Simulation summary

Within PET-OMat-S (machine-learned potential), TaP in R3m is found to have a unit-cell volume (hexagonal axes) of 192.8 Å³, a number of formula units Z of 6 and a volume per atom of 16.06 Å³.
Within PET-OMAD-S (machine-learned potential), GeSi₂ in C2/m is found to have a conventional cell volume of 249.7 Å³, a number of atoms in the cell of 12 and a volume per atom of 20.80 Å³.
Within GGA-PBE, Cd₃S₂Se in P3m1 is found to have a conventional cell volume of 326.6 Å³ and a number of formula units Z of 2.
Within r²SCAN, Li₂ZnTi₃O₈ in R3m is found to have a volume of the conventional unit cell (hexagonal axes) of 435.1 Å³, a number of atoms in the cell of 42 and a volume per atom of 10.36 Å³.
Within GGA-PBEsol, HfWB in P3m1 is found to have a volume of the conventional unit cell (3 atoms) of 43.22 Å³.
Within GGA-PBEsol, SiCO₄ in P1 is found to have a unit cell volume of 142.5 Å³ and a number of atoms in the cell of 12.
Within r²SCAN, DyNiAl₂ in Cmcm is found to have a volume of the conventional unit cell (Z = 4) of 281.3 Å³.
4H-SrMnO₃ was studied in r²SCAN+rVV10, where its cell volume V equals 229.0 Å³, its number of formula units Z equals 4 and its volume per atom equals 11.45 Å³.
Within GGA-PBEsol, ScAgZn₂ in Fm3̄m is found to have a cell volume (Z = 4) of 256.3 Å³.
MgAg₃In₃ in R3̄ was studied in GGA-PBEsol, where its cell volume (hexagonal axes, Z = 6) equals 909.1 Å³ and its volume per atom equals 21.64 Å³.
Within r²SCAN, Lu₃Co₂Si₃ in Cmcm is found to have a unit cell volume (32 atoms) of 541.4 Å³.
Within r²SCAN, V₈Al₄C₃N in P3̄m1 is found to have a unit-cell volume of 187.8 Å³ and a number of atoms in the cell of 16.
MgRh4Zn2Sn in P4/mmm was studied in r²SCAN, where its unit cell volume (8 atoms) equals 115.2 Å³ and its volume per atom equals 14.40 Å³.
Zn₃SSe₂ in P3m1 was studied in GGA-PBEsol, where its unit cell volume equals 255.9 Å³ and its number of formula units Z equals 2.
BaSn₅Te₆ in C2/m was studied in r²SCAN, where its unit cell volume (Z = 2) equals 829.7 Å³.
Within r²SCAN+rVV10, Cs2AgAu in Fm-3m is found to have a unit cell volume (Z = 4) of 617.4 Å³.
Within LDA, Ni₃ZnB in Pm3̄m is found to have a unit cell volume (5 atoms) of 51.79 Å³.
Within r²SCAN, TiTaO4 in Cmm2 is found to have a conventional cell volume (60 atoms) of 673.8 Å³.
MnPbO₃ in R3̄ was studied in GGA-PBEsol, where its volume of the unit cell (hexagonal axes) equals 450.2 Å³ and its number of formula units Z equals 6.
Within r²SCAN, Bi₁₅Sc₁₆HfS₄₈ in R3 is found to have a conventional cell volume (hexagonal axes) of 5714 Å³, a number of formula units Z of 3 and a volume per atom of 23.81 Å³.
InGaNSb in R3m was studied in PET-OMat-S (machine-learned potential), where its cell volume V (hexagonal axes) equals 268.9 Å³ and its number of formula units Z equals 3.
Rh₃PtAl₄ in P4/mmm was studied in HSE06, where its volume of the unit cell (Z = 1) equals 107.3 Å³ and its volume per atom equals 13.42 Å³.
Hf3Se4 in P63/mmc was studied in r²SCAN+rVV10, where its conventional cell volume (Z = 2) equals 298.3 Å³.
Within r²SCAN+D4, SOCl₂ in P2₁/c is found to have a unit cell volume of 381.0 Å³, a number of atoms in the cell of 16 and a volume per atom of 23.81 Å³.